* GeMoO4 (space group I41md, #109): r2SCAN+U volume of the conventional unit cell (24 atoms) 250.6 Å³
* GeO3Sn (space group R-3, #148): r2SCAN+rVV10 volume of the conventional unit cell (hexagonal axes) 455.6 Å³, number of formula units Z 6
* Mg2N2Zn (space group C2/m, #12): r2SCAN+D3(BJ)-ATM volume of the conventional unit cell 262.1 Å³, number of atoms in the cell 20
* Ca3InN (space group Pm-3m, #221): r2SCAN meta-GGA volume of the conventional unit cell (5 atoms) 119.5 Å³
* Cu3InO3 (space group P2/c, #13): r2SCAN+rVV10 volume of the conventional unit cell 897.4 Å³, number of atoms in the cell 70
* sodium hexachlorostannate (space group Fm-3m, #225): BLYP volume of the conventional unit cell (36 atoms) 1050 Å³
* lanthanum copper oxyselenide (space group P4/nmm, #129): r2SCAN meta-GGA volume of the conventional unit cell (8 atoms) 145.1 Å³, volume per atom 18.14 Å³
* Ag4Ba2InPb3 (space group P-4m2, #115): DFT (PBEsol) volume of the conventional unit cell 271.4 Å³, number of formula units Z 1